Q: What does r2SCAN give for Ti5Co (space group P63/mmc)?
A: The magnetic moment is 0.11 μB/formula unit.

Q: What does r2SCAN give for hexagonal K3YbSi2O7 (space group P63/mcm)?
A: The magnetic moment is 0.00 μB/formula unit.

Task: estimate the PBE result for orthorhombic Fe3Co2Ni (space group Cmmm) (remark: another spin order may be lower).
Answer: magnetic moment 12.37 μB/formula unit

Task: estimate the r2SCAN+rVV10 result for Bi3InTe4 (space group R-3m).
Answer: magnetic moment 0.00 μB/formula unit

Task: estimate the PBEsol result for triclinic Mg2RhSb3O10(OH)2 (space group P-1).
Answer: magnetic moment 0.00 μB/formula unit

Task: estimate the r2SCAN result for NaLi2Ba3F9 (space group P63/mmc).
Answer: magnetic moment 0.00 μB/formula unit

Q: What does r2SCAN give for hexagonal PtW2N3 (space group P-6m2)?
A: The magnetic moment is 0.00 μB/formula unit.

Task: estimate the rev-vdW-DF2 result for cubic Ni3S4 (space group Fd-3m).
Answer: magnetic moment 0.00 μB/formula unit

Task: estimate the vdW-DF3-opt2 result for rhombohedral ZrP2O7 (space group R-3).
Answer: magnetic moment 0.00 μB/formula unit

Task: estimate the PBEsol result for tetragonal KSrTa2O6 (space group P4/mmm).
Answer: magnetic moment 0.00 μB/formula unit

Task: estimate the r2SCAN result for triclinic Sr2CuNiCoFeN4 (space group P1).
Answer: magnetic moment 1.51 μB/formula unit

Q: What does r2SCAN give for triclinic Na2Cu2Si4O11·2H2O (space group P-1)?
A: The magnetic moment is 0.00 μB/formula unit.

Q: What does r2SCANh give for hexagonal MgTa2N3 (space group P63/mcm)?
A: The magnetic moment is 0.00 μB/formula unit.

Task: estimate the r2SCAN+rVV10 result for CaSO4 (space group Pmn21).
Answer: magnetic moment 0.00 μB/formula unit

Task: estimate the PBEsol result for antiperovskite ZnCo3C (remark: other calculations of this phase find no net moment).
Answer: magnetic moment 0.99 μB/formula unit

Task: estimate the PBE result for trigonal Ag3O (space group P-31m).
Answer: magnetic moment 0.00 μB/formula unit

Task: estimate the r2SCAN result for Ta5Au4C3 (space group P3m1).
Answer: magnetic moment 0.00 μB/formula unit

Q: What does r2SCAN give for CsInBr3 (space group Fm-3m)?
A: The magnetic moment is 0.00 μB/formula unit.

Q: What does r2SCAN+rVV10 give for K2ReP2 (space group Ibam) (remark: the magnetic order is undecided)?
A: The magnetic moment is 0.35 μB/formula unit.

Q: What does r2SCAN+rVV10 give for tetragonal La2Bi (space group I4/mmm) (remark: the magnetic order is undecided)?
A: The magnetic moment is 0.95 μB/formula unit.

Q: What does r2SCAN give for CaMnNiGe2 (space group P4/nmm)?
A: The magnetic moment is 0.00 μB/formula unit.

Q: What does PBEsol give for Cr2AuSe4 (space group Fd-3m)?
A: The magnetic moment is 5.26 μB/formula unit.

Q: What does PBE give for hexagonal Cr7Ru6C8 (space group P6/m) (remark: another spin order may be lower)?
A: The magnetic moment is 0.57 μB/formula unit.

Q: What does HSE12s give for Fe3Pt2Ni (space group C2/m)?
A: The magnetic moment is 11.57 μB/formula unit.

Q: What does r2SCAN give for Na2AuAs (space group P41)?
A: The magnetic moment is 0.00 μB/formula unit.

Q: What does r2SCAN give for CsNaHgF6 (space group P312)?
A: The magnetic moment is 0.00 μB/formula unit.

Q: What does r2SCAN+D4 give for monoclinic Al(OH)3·H2O (space group Pc)?
A: The magnetic moment is 0.00 μB/formula unit.

Task: estimate the PBE result for cubic SrRuO3 (space group Pm-3m).
Answer: magnetic moment 1.49 μB/formula unit

Q: What does r2SCAN+U give for tetragonal Sr3MnAsF5 (space group P4/nmm)?
A: The magnetic moment is 0.00 μB/formula unit.

Q: What does r2SCAN+rVV10 give for monoclinic BaCaF8 (space group P2/m)?
A: The magnetic moment is 0.00 μB/formula unit.

Q: What does r2SCAN give for cubic VCoNiZn (space group F-43m)?
A: The magnetic moment is 2.0 μB/formula unit.

Task: estimate the r2SCAN result for Au2InSn2Si3 (space group P-3m1).
Answer: magnetic moment 0.00 μB/formula unit